Calculated properties

Formula & Space group & Functional & N(E_F) including spin-orbit coupling [per eV per atom] \\
\hline
Ta-Zn-Ga compound TaZn2Ga & P4/mmm & r2SCAN meta-GGA & 0.19 \\
Mg2NiAu8 & Immm & r2SCAN meta-GGA & 0.37 \\
Ni-Cu-Au compound NiCu8Au2 & C2/m & r2SCAN meta-GGA & 0.35 \\
Y-Co-Bi compound Y4CoBi & C2/c & r2SCAN meta-GGA & 0.42 \\